## ScTaO<sub>4</sub> (space group Pc, monoclinic)
DFT-PBEsol results
conventional cell volume (12 atoms): 129.0 Å³

## lithium niobate-type TiFeO<sub>3</sub>
DFT-HSE06 results
conventional cell volume (hexagonal axes, 30 atoms): 311.6 Å³
volume per atom: 10.39 Å³

## wurtzite GaAs (space group P63mc)
PET-OMat-S+D3(BJ) (machine-learned potential) results
conventional cell volume (Z = 2): 91.84 Å³

## CdSc2S4 (space group Fd-3m)
DFT-PBE results
conventional cell volume: 1267 Å³
number of atoms in the cell: 56
volume per atom: 22.63 Å³

## Se (space group Cmcm)
DFT-PBEsol results
conventional cell volume (12 atoms): 262.5 Å³

## RbCaCl<sub>3</sub> (space group R3c, rhombohedral)
DFT-PBEsol results
conventional cell volume (hexagonal axes, 30 atoms): 885.4 Å³

## NbW<sub>3</sub>MoC<sub>5</sub> (space group P3m1, trigonal)
DFT-PBEsol results
conventional cell volume: 104.5 Å³
number of formula units Z: 1

## InAl<sub>5</sub>P<sub>2</sub>Sb<sub>4</sub> (space group Cm, monoclinic)
r²SCAN-L results
conventional cell volume: 646.8 Å³
number of atoms in the cell: 24

## Mg<sub>4</sub>Ti<sub>5</sub>TaO<sub>16</sub> (space group P1, triclinic)
DFT-r2SCAN results
conventional cell volume (Z = 1): 289.4 Å³

## Y<sub>2</sub>Au<sub>2</sub>Bi (space group P4/mbm, tetragonal)
DFT-PBEsol results
conventional cell volume: 237.6 Å³
number of formula units Z: 2
volume per atom: 23.76 Å³

## Cu<sub>2</sub>Be<sub>3</sub>P (space group R-3m, rhombohedral)
DFT-PBEsol results
conventional cell volume (hexagonal axes, 18 atoms): 180.5 Å³

## CaSi<sub>2</sub>Al<sub>2</sub> (space group P4/nmm, tetragonal)
DFT-r2SCAN results
conventional cell volume (Z = 2): 198.9 Å³
volume per atom: 19.89 Å³